CrB-type TaB
functional: r2SCAN meta-GGA
volume of the unit cell (8 atoms): 89.84 Å³
volume per atom: 11.23 Å³

Al12RhY4 (space group Im-3m, cubic)
functional: r2SCAN meta-GGA
volume of the unit cell: 637.2 Å³
number of formula units Z: 2

Hf2NTe (space group Pmm2, orthorhombic)
functional: vdW-DF2
volume of the unit cell (Z = 1): 78.62 Å³

ScHf4Mo4Sn3B12 (space group P-3m1)
functional: GGA-PBEsol
volume of the unit cell: 576.5 Å³
number of formula units Z: 2

H4OGe2Br2 (space group P3m1, trigonal)
functional: r²SCAN+rVV10
volume of the unit cell (9 atoms): 160.7 Å³
volume per atom: 17.85 Å³

W2MoGeC4 (space group P3m1)
functional: HSE12s+SOC
volume of the unit cell (Z = 1): 98.72 Å³

TiRuIrAl (space group P4mm)
functional: r2SCAN meta-GGA
volume of the unit cell (4 atoms): 56.17 Å³

NbTi2O6 (space group P4_2/mnm, tetragonal)
functional: r2SCAN meta-GGA
volume of the unit cell (Z = 2): 196.7 Å³

Ti3C2O (space group C2/m)
functional: HSE12s
volume of the unit cell (Z = 4): 234.7 Å³
volume per atom: 9.777 Å³

ZnRh2Ti (space group Fm-3m, cubic)
functional: r2SCAN meta-GGA
volume of the unit cell (Z = 4): 221.0 Å³

ScRuGa (space group Imma)
functional: HSE06 hybrid DFT
volume of the unit cell: 196.3 Å³
number of formula units Z: 4
volume per atom: 16.36 Å³

Mg2CaTe3 (space group Immm, orthorhombic)
functional: MS-B86bl
volume of the unit cell (12 atoms): 349.0 Å³

CdPd2La (space group R-3m, rhombohedral)
functional: optB86b-vdW
volume of the unit cell (hexagonal axes): 260.9 Å³
number of atoms in the cell: 12

RhPdYMg (space group F-43m, cubic)
functional: MS2
volume of the unit cell (16 atoms): 287.1 Å³

InMnHf2 (space group P4/mmm, tetragonal)
functional: GGA-PBEsol
volume of the unit cell (4 atoms): 72.81 Å³

ordered Mo0.125W0.875 (space group P4/mmm, tetragonal)
functional: TPSS
volume of the unit cell: 125.6 Å³
number of atoms in the cell: 8